Crystal & Symmetry & Case & Theory & Remark & Result \\
\hline
MgCd2S3 (magnesium cadmium sulfide) & #36 & negative charge carriers (e⁻) & HSE06+SOC & - & maximum S²σ/τ at 300 K 1.9 ×10¹⁰ W/(m K² s); maximum S²σ/τ at 600 K 5.3 ×10¹⁰ W/(m K² s); maximum S²σ/τ at 900 K 9.4 ×10¹⁰ W/(m K² s) \\
cubic double perovskite MgO6Sr2Te & #225 & negative charge carriers (e⁻) & HSE06+SOC & - & maximum S²σ/τ at 300 K 2.5 ×10¹⁰ W/(m K² s); maximum S²σ/τ at 600 K 7.0 ×10¹⁰ W/(m K² s); maximum S²σ/τ at 900 K 13 ×10¹⁰ W/(m K² s) \\
NbO2F & Ima2 & holes & HSE06+SOC & - & maximum S²σ/τ at 300 K 25 ×10¹⁰ W/(m K² s); maximum S²σ/τ at 600 K 48 ×10¹⁰ W/(m K² s); maximum S²σ/τ at 900 K 60 ×10¹⁰ W/(m K² s) \\
BaZnOTe & P63mc & electrons & HSE06+SOC & - & maximum S²σ/τ at 300 K 15 ×10¹⁰ W/(m K² s); maximum S²σ/τ at 600 K 44 ×10¹⁰ W/(m K² s); maximum S²σ/τ at 900 K 78 ×10¹⁰ W/(m K² s) \\
CsF7Sb2 & #15 & valence-band holes & r²SCAN+SOC & - & maximum S²σ/τ at 300 K 5.4 ×10¹⁰ W/(m K² s); maximum S²σ/τ at 600 K 8.9 ×10¹⁰ W/(m K² s); maximum S²σ/τ at 900 K 10 ×10¹⁰ W/(m K² s) \\
double perovskite O6SbSr2Y & - & valence-band holes & r²SCAN+SOC & The holes are so heavy that they may hop rather than move in bands, which the calculation assumes & maximum S²σ/τ at 300 K 15 ×10¹⁰ W/(m K² s); maximum S²σ/τ at 900 K 21 ×10¹⁰ W/(m K² s) \\
NaBeSb (sodium beryllium antimonide) & #194 & valence-band holes & r²SCAN+SOC & The undoped crystal's own electrons and holes change the coefficient by 10 μV/K or more up to 10¹⁸ per cm³ at 900 K, and the second set's often at heavier doping and lower temperature too. Those values hang on the gap, and on giving electrons and holes the same relaxation time. r2SCAN usually makes a gap too narrow. HSE06 gives these bands a gap of 1.27 eV & peak relaxation-time-normalized power factor at 900 K with S at least 100 μV K⁻¹ in absolute value 32 ×10¹⁰ W/(m K² s) \\
pyrite FeS2 & #205 & negative charge carriers (e⁻) & r²SCAN+SOC & The undoped crystal's own electrons and holes change the coefficient by 10 μV/K or more up to 10¹⁸ per cm³ at 900 K, and the second set's often at heavier doping and lower temperature too. Those values hang on the gap, and on giving electrons and holes the same relaxation time. r2SCAN usually makes a gap too narrow & maximum S²σ/τ at 300 K 2.6 ×10¹⁰ W/(m K² s); maximum S²σ/τ at 600 K 7.0 ×10¹⁰ W/(m K² s); maximum S²σ/τ at 900 K 12 ×10¹⁰ W/(m K² s) \\
K3NO4 & #62 & valence-band holes & HSE06+SOC & The holes are so heavy that they may hop rather than move in bands, which the calculation assumes & maximum S²σ/τ at 300 K 7.7 ×10¹⁰ W/(m K² s); maximum S²σ/τ at 600 K 6.5 ×10¹⁰ W/(m K² s); maximum S²σ/τ at 900 K 5.6 ×10¹⁰ W/(m K² s) \\
SrGeO3 & C2/c & electrons & r²SCAN+SOC & - & maximum S²σ/τ at 300 K 2.7 ×10¹⁰ W/(m K² s); maximum S²σ/τ at 600 K 7.4 ×10¹⁰ W/(m K² s); maximum S²σ/τ at 900 K 13 ×10¹⁰ W/(m K² s) \\
kesterite Ag2S4SnZn & - & negative charge carriers (e⁻) & HSE06+SOC & - & maximum S²σ/τ at 300 K 1.7 ×10¹⁰ W/(m K² s); maximum S²σ/τ at 600 K 4.6 ×10¹⁰ W/(m K² s); maximum S²σ/τ at 900 K 8.2 ×10¹⁰ W/(m K² s) \\
InGaSnF6 (indium gallium tin fluoride) & #156 & valence-band holes & r²SCAN+SOC & - & maximum S²σ/τ at 300 K 16 ×10¹⁰ W/(m K² s); maximum S²σ/τ at 600 K 24 ×10¹⁰ W/(m K² s); maximum S²σ/τ at 900 K 25 ×10¹⁰ W/(m K² s) \\
AsRhSe & #198 & negative charge carriers (e⁻) & HSE06+SOC & - & maximum S²σ/τ at 300 K 28 ×10¹⁰ W/(m K² s); maximum S²σ/τ at 600 K 73 ×10¹⁰ W/(m K² s); maximum S²σ/τ at 900 K 110 ×10¹⁰ W/(m K² s) \\
Cs3ReO5 (cesium rhenium oxide) & #63 & valence-band holes & r²SCAN+SOC & The holes are so heavy that they may hop rather than move in bands, which the calculation assumes & maximum S²σ/τ at 900 K 3.6 ×10¹⁰ W/(m K² s) \\
gamma-O3W & - & valence-band holes & HSE06+SOC & - & maximum S²σ/τ at 300 K 20 ×10¹⁰ W/(m K² s); maximum S²σ/τ at 600 K 50 ×10¹⁰ W/(m K² s); maximum S²σ/τ at 900 K 67 ×10¹⁰ W/(m K² s) \\
Cu3P & P63cm & holes & r²SCAN+SOC & The undoped crystal's own electrons and holes change the coefficient by 10 μV/K or more up to 10²¹ per cm³ at 300 K, up to 10²¹ at 600 K and up to 10²¹ at 900 K, and the second set's often at heavier doping and lower temperature too. Those values hang on the overlap, and on giving electrons and holes the same relaxation time. r2SCAN can close a real gap & maximum S²σ/τ at 300 K 10 ×10¹⁰ W/(m K² s); maximum S²σ/τ at 600 K 22 ×10¹⁰ W/(m K² s); maximum S²σ/τ at 900 K 31 ×10¹⁰ W/(m K² s) \\